Calculated properties

According to r2SCAN with spin–orbit coupling, lithium yttrium actinium selenide (Li3YAc2Se6) (No. 12) has a VB spin splitting of 0.00 meV, a valence-band linear Rashba/Dresselhaus spin-splitting coefficient of 0.00 eV Å, a conduction-band spin splitting Δ_c of 0.00 meV and a spin-splitting strength α in the conduction band of 0.00 eV Å.
According to r2SCAN with spin–orbit coupling, strontium gallium nitride (Sr3GaN3) (No. 62) has a VB spin splitting of 0.00 meV, a valence-band linear Rashba/Dresselhaus spin-splitting coefficient of 0.00 eV Å, a conduction-band spin splitting Δ_c of 0.00 meV and a spin-splitting strength α in the conduction band of 0.00 eV Å.
At the r2SCAN with spin–orbit coupling level, sodium yttrium cadmium oxide (NaYCd2O4) (No. 139) shows a VB spin splitting of 0.00 meV, a valence-band linear Rashba/Dresselhaus spin-splitting coefficient of 0.00 eV Å, a conduction-band spin splitting Δ_c of 0.00 meV and a spin-splitting strength α in the conduction band of 0.00 eV Å.
According to r2SCAN with spin–orbit coupling, cesium ruthenium silver hydride (CsRuAgH6) (No. 8) has a VB spin splitting of 4 meV and a conduction-band spin splitting Δ_c of 8 meV.